Within r2SCAN, KHg4F5 (I4/mmm) is found to have a net moment of 0.00 μB/formula unit. Within PBEsol, CoCuAl2 (P4/mmm) is found to have a magnetic moment of 0.39 μB/formula unit. Hf4ZrN4 (No. 87) was studied in r2SCAN, where its net moment equals 0.00 μB/formula unit. VSn3Se8 (No. 10) was studied in HSEsol (remark: another spin order may be lower), where its total magnetic moment per formula unit equals 1.09 μB. WCrRh6 (No. 187) was studied in r2SCAN, where its total spin moment equals 0.00 μB per formula unit. Within LDA, AgCrTe2 (No. 166) (remark: other calculations of this phase find no net moment) is found to have a total magnetic moment per formula unit of 3.02 Bohr magnetons. Within r2SCAN, TiB (No. 194) is found to have a total spin moment of 0.00 μB per formula unit. Within r2SCAN+U, Zn2VO4 (No. 74) is found to have a total magnetic moment per formula unit of 0.00 μB. AuCrSnTe5 (No. 6) was studied in r2SCAN+rVV10, where its magnetic moment equals 0.02 μB/formula unit. Tl23Cu8MoIBr47 (P1) was studied in r2SCAN+U+rVV10 (remark: the magnetic order is undecided), where its magnetic moment equals 3.00 μB per formula unit. ScMn2Si2 (No. 139) was studied in LDA (remark: other calculations of this phase find no net moment), where its magnetic moment equals 3.16 μB/formula unit. Within r2SCAN, Li2Al3O4N (No. 166) is found to have a total magnetic moment per formula unit of 0.00 Bohr magnetons. Within r2SCAN, ZrCoNiAl (F-43m) is found to have a total magnetic moment of 2.0 μB/formula unit. GdMnO3 (No. 62) was studied in LDA, where its total magnetization equals 3.67 μB per formula unit. AuPO3 (No. 46) was studied in HSE06, where its net moment per formula unit equals 0.00 μB. Ba5Ga3 (No. 140) was studied in r2SCAN, where its magnetic moment equals 0.79 μB/formula unit. CoAu2AgSn4 (No. 10) was studied in r2SCAN (remark: another spin order may be lower), where its net moment equals 0.79 μB/formula unit. Within r2SCAN, Hf3FeCo2N (No. 99) (remark: the magnetic order is undecided) is found to have a magnetic moment of 0.00 μB/formula unit. La2Al3SiH2 (Imm2) was studied in r2SCAN, where its total spin moment equals 0.00 μB/formula unit. K3CoI5 (No. 62) was studied in r2SCAN+U+rVV10, where its magnetic moment per formula unit equals 0.00 μB. KCe2FeO6 (R-3) was studied in PBEsol (remark: doubtful; another spin order may be lower), where its magnetic moment per formula unit equals 5.0 μB. Within r2SCAN, Al2CS (No. 115) is found to have a total magnetic moment per formula unit of 0.00 Bohr magnetons. Within PBE, AgBiMn2O6 (Imma) is found to have a net moment per formula unit of 0.00 μB. Within PBEsol, Hf5ZrN6 (No. 12) is found to have a net magnetic moment of 0.00 μB per formula unit. Within r2SCAN+rVV10, KInP2 (C2221) is found to have a total magnetic moment per formula unit of 0.00 Bohr magnetons. Within r2SCAN+rVV10, WC-type NbN (No. 187) is found to have a magnetic moment of 0.00 μB/formula unit. Within r2SCAN, Rb2CaHfO4 (No. 13) is found to have a magnetic moment of 0.00 μB per formula unit. Within PBE, RuPdB2 (P-6m2) is found to have a magnetic moment of 0.00 μB per formula unit. Cd2SF2 (P-3m1) was studied in r2SCAN+rVV10, where its magnetic moment per formula unit equals 0.00 μB. MgSb2Te4 (No. 166) was studied in HSE06+D3, where its total magnetic moment equals 0.00 μB per formula unit. Within r2SCAN, fluorite-type LaH2 is found to have a total magnetic moment of 0.00 μB/formula unit. Within r2SCAN, NaYTc2O6 (No. 11) is found to have a net moment of 0.00 μB/formula unit.